r²SCAN+rVV10 predicts that CaSnSe2 in I41/amd has a ρ_calc of 4.95 g/cc, a signed distance to the hull of all other phases (positive above) of 40 meV/atom and a cohesive energy (E_coh) of 4.14 eV atom⁻¹.
r²SCAN+U predicts that CrFeBa₂O₅ in P3̄m1 has a ρ_calc of 5.33 g/cc and a signed distance to the hull of all other phases (positive above) of 23 meV/atom.
HSE06 gives Li4CuNF2 in Immm a ρ_calc of 2.500 g/cc, an average nearest-neighbor distance of 1.890 Å, a unit-cell parameter a of 3.533 Å, a lattice parameter b of 5.020 Å, a c of 10.73 Å and an average of the 6 shortest interatomic distances from the F site of 2.182 Å.
r²SCAN+rVV10 predicts that TaGa₂Te₅ in P2₁/m has a ρ_calc of 6.53 g/cc, a signed distance to the hull of all other phases (positive above) of 45 meV/atom, a cohesive energy (E_coh) of 3.72 eV atom⁻¹ and a DOS at EF of 0.14 per eV per atom.
r²SCAN+rVV10 gives melt-quenched amorphous Ti₀.₆₇Nb₀.₂₅Si₀.₀₈O₂.₁₂₅ (remark: a learned potential made the glass) a density d of 3.97 g/cc.
r²SCAN+rVV10 gives C₁₄H₁₄AgN₅O₃ in P2/c (remark: elastically unstable) a ρ_calc of 1.87 g/cc.
r²SCAN+rVV10 predicts that SnCr₂Te₅ in C2/m has a ρ_calc of 6.50 g/cc, a signed distance to the hull of all other phases (positive above) of 53 meV/atom, a cohesive energy (E_coh) of 3.24 eV atom⁻¹ and a DOS at EF of 0.41 per eV per atom.
r2SCAN gives Ga₂Sc in Cmcm a ρ_calc of 5.568 g/cc, an average nearest-neighbor distance of 2.769 Å, a unit-cell parameter a of 4.218 Å, a lattice parameter b of 14.05 Å, a c of 3.711 Å and an average of the 8 shortest interatomic distances from the Ga site of 2.863 Å.
r2SCAN gives Mn3WN4 in Pmn21 a ρ_calc of 6.63 g/cc and a cohesive energy (E_coh) of 5.23 eV atom⁻¹.
r2SCAN predicts that Ruddlesden–Popper TiNdNaO₄ in P4/nmm has a ρ_calc of 5.14 g/cc and a signed distance to the hull of all other phases (positive above) of -2 meV/atom.
r²SCAN+rVV10 gives Ta2GeTe in P-6m2 a ρ_calc of 12.18 g/cc, a cohesive energy (E_coh) of 5.93 eV atom⁻¹ and a DOS at EF of 0.17 per eV per atom.
r2SCAN predicts that V₃Ca₅O₁₃ in P6₃/m has a ρ_calc of 3.21 g/cc.
r²SCAN+rVV10 predicts that MgCsAs in P4/nmm has a ρ_calc of 4.25 g/cc, a signed distance to the hull of all other phases (positive above) of -153 meV/atom and a cohesive energy (E_coh) of 2.74 eV atom⁻¹.
r²SCAN+rVV10 gives melt-quenched amorphous Hf₀.₅₄Si₀.₂₈Al₀.₁₃Zr₀.₀₅O₁.₉₃₅ (remark: a learned potential made the glass) a volumetric mass density of 6.343 g/cc, an E of 111.094 GPa, an average coordination number of the cations of 5.351, a mean bond distance of 1.969 Å and a ΔEf of -3.410 eV atom⁻¹.
r2SCAN predicts that MoSi2-type FeAl2 in I4/mmm has a ρ_calc of 4.81 g/cc, a signed distance to the hull of all other phases (positive above) of -21 meV/atom, a cohesive energy (E_coh) of 4.21 eV atom⁻¹ and a DOS at EF of 0.01 per eV per atom.
r2SCAN predicts that PtFeNb₂Ta₂ in Cmmm (2/2 SL) has a ρ_calc of 13.33 g/cc, an average nearest-neighbor distance of 2.605 Å, a unit-cell parameter a of 8.671 Å, a lattice parameter b of 8.917 Å, a c of 10.29 Å and an average distance between Fe and its 10 nearest neighbours of 2.616 Å.
HSE06 predicts that MgLiSeH in R3̄m has a ρ_calc of 2.520 g/cc, an average nearest-neighbor distance of 2.201 Å, a unit-cell parameter a of 3.962 Å, a c of 32.34 Å and an average distance from the Mg site to its first coordination shell of 1.819 Å.
HSE06 gives Ba2HoGaSe5 in P-1 a ρ_calc of 5.62 g/cc and a signed distance to the hull of all other phases (positive above) of 1 meV/atom.
r²SCAN+rVV10 gives amorphous B59Mg24Ge17 oxide (remark: a learned potential made the glass) a volumetric mass density of 2.650 g/cc, an E of 51.465 GPa, an average coordination number of the cations of 3.743, a mean bond distance of 1.665 Å and a ΔEf of -2.447 eV atom⁻¹.
r2SCAN gives Ag₄Mg₄Ba₃ in Immm a ρ_calc of 4.96 g/cc, a signed distance to the hull of all other phases (positive above) of 20 meV/atom, a cohesive energy (E_coh) of 2.42 eV atom⁻¹ and a DOS at EF of 0.56 per eV per atom.
r²SCAN+rVV10 gives BiSeO₂ in P1̄ a ρ_calc of 7.36 g/cc, a signed distance to the hull of all other phases (positive above) of 28 meV/atom and a cohesive energy (E_coh) of 3.78 eV atom⁻¹.
r²SCAN+rVV10 predicts that WP2Se7 in C2 has a ρ_calc of 4.95 g/cc, a signed distance to the hull of all other phases (positive above) of 42 meV/atom and a cohesive energy (E_coh) of 3.62 eV atom⁻¹.
r²SCAN+U predicts that V₃Li₂O₅ in P1̄ has a ρ_calc of 4.54 g/cc and a signed distance to the hull of all other phases (positive above) of -12 meV/atom.
r2SCAN gives Al₂Pd₂Mn in I4mm a ρ_calc of 7.38 g/cc, a signed distance to the hull of all other phases (positive above) of 66 meV/atom, a cohesive energy (E_coh) of 4.40 eV atom⁻¹ and a DOS at EF of 0.35 per eV per atom.
r2SCAN gives Al₂Ag₇ in P3̄m1 a ρ_calc of 8.90 g/cc.
r²SCAN+rVV10 gives YAuSnTe3 in Cmcm a ρ_calc of 7.59 g/cc.
r2SCAN gives TiCu₂BeSe₄ in I4̄2m a ρ_calc of 5.056 g/cc, an average nearest-neighbor distance of 2.316 Å, a unit-cell parameter a of 5.502 Å, a c of 10.85 Å and an average of the 4 shortest interatomic distances from the Ti site of 2.429 Å.
r2SCAN predicts that Ti₃VSi₂Ge₂ in Pm has a ρ_calc of 5.500 g/cc, an average nearest-neighbor distance of 2.489 Å, a unit-cell parameter a of 5.005 Å, a lattice parameter b of 3.612 Å, a c of 7.058 Å and a β (conventional cell) of 110.4 deg.
r²SCAN+U gives IrAlCoO₆ in P3̄1c a ρ_calc of 6.91 g/cc.
r²SCAN+rVV10 predicts that MgCaTe₂ in P3m1 has a ρ_calc of 3.98 g/cc, a signed distance to the hull of all other phases (positive above) of 115 meV/atom and a cohesive energy (E_coh) of 3.62 eV atom⁻¹.
r2SCAN gives FeSb₃O₇ in P2₁ a ρ_calc of 6.12 g/cc, a signed distance to the hull of all other phases (positive above) of 107 meV/atom and a cohesive energy (E_coh) of 4.34 eV atom⁻¹.
r²SCAN+rVV10 gives melt-quenched amorphous Zr₀.₉₁Y₀.₀₉O₁.₉₅₅ (remark: a learned potential made the glass) a density d of 5.61 g/cc.